First-principles data

| Formula | Space group | Theory | Result |
|---|---|---|---|
| lanthanum copper silicide (La2CuSi) | Fm-3m | r²SCAN+D3(BJ) | unit cell volume (16 atoms) 392.0 Å³ |
| Co-Cu compound Co4Cu3 | I4/mmm | MACE-MPA-0 (machine-learned potential) | unit cell volume 159.4 Å³; number of atoms in the cell 14 |